DFT results

formula, symmetry, functional, share of Rashba's pattern in the conduction edge's spins in HSE06 [%], valley splitting of the valence edge in HSE06 [meV], excess of the least direct gap over the band gap with spin-orbit coupling in HSE06 [eV]
orthorhombic RbKAuBi, #57, HSE06 with spin-orbit coupling, 0.00, 0.000, 0.18